Simulation summary

According to r²SCAN with HSE06 band edges, H at an interstitial site (H<sub>i</sub>) in FeP<sub>4</sub>Si<sub>4</sub> in P1, triclinic (in the growth limit that most favours this defect) has a defect formation energy of the +1 charge state for E<sub>F</sub> at the valence band edge of 0.11 eV and a defect formation energy of the -1 charge state for E<sub>F</sub> at the valence band edge of 3.25 eV. At the r²SCAN+rVV10 with HSE06 band edges level, a Ga substitutional on Ge (Ga<sub>Ge</sub>) in ordered GeSe<sub>0.5</sub>S<sub>0.5</sub> in P2<sub>1</sub>/m, monoclinic (Wyckoff site 2e at 0.36, 0.25, 0.88, growth conditions giving the lowest defect formation energy) shows a defect formation energy of the 0 charge state for E<sub>F</sub> at the valence band edge of 1.10 eV and a defect formation energy of the -1 charge state for E<sub>F</sub> at the valence band edge of 1.57 eV. At the r²SCAN with HSE06 band edges level, a Mg substitutional on Li (Mg<sub>Li</sub>) in Li<sub>8</sub>N<sub>2</sub>Te in I4<sub>1</sub>md, tetragonal (8b site (0, 0.15, 0.18), under growth conditions most favorable to the defect) (remark: further charges may be stable) shows a defect formation energy of the +1 charge state for E<sub>F</sub> at the valence band edge of -1.06 eV and a defect formation energy of the -1 charge state for E<sub>F</sub> at the valence band edge of 5.78 eV. At the r²SCAN with HSE06 band edges level, O vacancy in Lu2Ge2O7 in P-1 (site 2i at 0.04 0.9 0.64, in the growth that favours it most) (remark: further charges may be stable) shows a defect formation energy of the +2 charge state for E<sub>F</sub> at the valence band edge of -4.68 eV, a defect formation energy of the +1 charge state for E<sub>F</sub> at the valence band edge of -1.22 eV and a defect formation energy of the 0 charge state for E<sub>F</sub> at the valence band edge of 1.76 eV. According to r²SCAN with HSE06 band edges, an O-site vacancy (V<sub>O</sub>) in tin(IV) sulfite (Sn(SO<sub>3</sub>)<sub>2</sub>) in P2<sub>1</sub>/c, monoclinic (Wyckoff site 4e at 0.27, 0.16, 0.21, growth conditions giving the lowest defect formation energy) has a defect formation energy of the +2 charge state for E<sub>F</sub> at the valence band edge of -1.15 eV, a defect formation energy of the +1 charge state for E<sub>F</sub> at the valence band edge of -0.21 eV, a defect formation energy of the 0 charge state for E<sub>F</sub> at the valence band edge of 1.58 eV, a defect formation energy of the -1 charge state for E<sub>F</sub> at the valence band edge of 4.69 eV and a defect formation energy of the -2 charge state for E<sub>F</sub> at the valence band edge of 8.29 eV. According to r²SCAN+rVV10 with HSE06 band edges, a Zn-site vacancy (V<sub>Zn</sub>) in CsSe<sub>3</sub>TbZn in Cmcm, orthorhombic (in the growth limit that most favours this defect) has a defect formation energy of the +2 charge state for E<sub>F</sub> at the valence band edge of 0.96 eV, a defect formation energy of the +1 charge state for E<sub>F</sub> at the valence band edge of 1.62 eV, a defect formation energy of the 0 charge state for E<sub>F</sub> at the valence band edge of 1.48 eV, a defect formation energy of the -1 charge state for E<sub>F</sub> at the valence band edge of 2.05 eV and a defect formation energy of the -2 charge state for E<sub>F</sub> at the valence band edge of 3.10 eV. At the r²SCAN with HSE06 band edges level, a N substitutional on Sb (N<sub>Sb</sub>) in PtSbSi in Pbca, orthorhombic (in the growth limit that most favours this defect) (remark: further charges may be stable) shows a defect formation energy of the -1 charge state for E<sub>F</sub> at the valence band edge of 5.07 eV and a defect formation energy of the -2 charge state for E<sub>F</sub> at the valence band edge of 5.48 eV. According to r²SCAN with HSE06 band edges, S on In's site in CuAu-ordered CuInS2 in P-4m2 (in the growth that favours it most) has a defect formation energy of the -1 charge state for E<sub>F</sub> at the valence band edge of 2.93 eV and a defect formation energy of the -3 charge state for E<sub>F</sub> at the valence band edge of 5.65 eV. According to r²SCAN+rVV10 with HSE06 band edges, interstitial H in AgCd2AlTe4 in I-42m (in the growth that favours it most) has a defect formation energy of the +1 charge state for E<sub>F</sub> at the valence band edge of 0.95 eV and a defect formation energy of the -1 charge state for E<sub>F</sub> at the valence band edge of 2.81 eV. At the r²SCAN with HSE06 band edges level, a Zr substitutional on La (Zr<sub>La</sub>) in La<sub>2</sub>O<sub>5</sub>Ti in Pnma, orthorhombic (Wyckoff 4c, x = 0.14, y = 0.25, z = 0.56, in the chemical potential limit that most favors the defect) (remark: further charges may be stable) shows a defect formation energy of the +1 charge state for E<sub>F</sub> at the valence band edge of -2.94 eV. At the r²SCAN with HSE06 band edges level, Li on the Sr site (Li<sub>Sr</sub>) in GeLi<sub>2</sub>S<sub>4</sub>Sr in I-42m, tetragonal (in the growth limit that most favours this defect) shows a defect formation energy of the +1 charge state for E<sub>F</sub> at the valence band edge of 1.24 eV, a defect formation energy of the 0 charge state for E<sub>F</sub> at the valence band edge of 1.51 eV and a defect formation energy of the -1 charge state for E<sub>F</sub> at the valence band edge of 1.98 eV. According to r²SCAN with HSE06 band edges, a Zr substitutional on Y (Zr<sub>Y</sub>) in perovskite GaO<sub>3</sub>Y (in the growth limit that most favours this defect) (remark: further charges may be stable) has a defect formation energy of the +1 charge state for E<sub>F</sub> at the valence band edge of -2.76 eV and a defect formation energy of the 0 charge state for E<sub>F</sub> at the valence band edge of 2.28 eV. At the r²SCAN with HSE06 band edges level, a Cl substitutional on O (Cl<sub>O</sub>) in Lu<sub>3</sub>Ga<sub>5</sub>O<sub>12</sub> garnet (in the growth limit that most favours this defect) shows a defect formation energy of the -1 charge state for E<sub>F</sub> at the valence band edge of 8.50 eV. According to r²SCAN with HSE06 band edges, Ba on K's site in K2LiAlH6 in R-3m (site 6c at 0 0 0.13, in equilibrium with the phases into which the crystal would decompose) has a defect formation energy of the +1 charge state for E<sub>F</sub> at the valence band edge of -2.06 eV and a defect formation energy of the 0 charge state for E<sub>F</sub> at the valence band edge of 1.53 eV. At the r²SCAN with HSE06 band edges level, a Mo self-interstitial (Mo<sub>i</sub>) in dibismuth trimolybdenum dodecaoxide (Bi<sub>2</sub>Mo<sub>3</sub>O<sub>12</sub>) in P2<sub>1</sub>/c, monoclinic (in the growth limit that most favours this defect) (remark: further charges may be stable) shows a defect formation energy of the +6 charge state for E<sub>F</sub> at the valence band edge of -9.37 eV, a defect formation energy of the +5 charge state for E<sub>F</sub> at the valence band edge of -7.91 eV, a defect formation energy of the +4 charge state for E<sub>F</sub> at the valence band edge of -5.58 eV, a defect formation energy of the +3 charge state for E<sub>F</sub> at the valence band edge of -3.32 eV and a defect formation energy of the +1 charge state for E<sub>F</sub> at the valence band edge of 2.24 eV. According to r²SCAN+rVV10 with HSE06 band edges, interstitial Se in Cd2TeSe in I-42d (in the growth that favours it most) (remark: further charges may be stable) has a defect formation energy of the +2 charge state for E<sub>F</sub> at the valence band edge of 1.29 eV, a defect formation energy of the +1 charge state for E<sub>F</sub> at the valence band edge of 1.55 eV, a defect formation energy of the 0 charge state for E<sub>F</sub> at the valence band edge of 1.75 eV and a defect formation energy of the -1 charge state for E<sub>F</sub> at the valence band edge of 4.12 eV.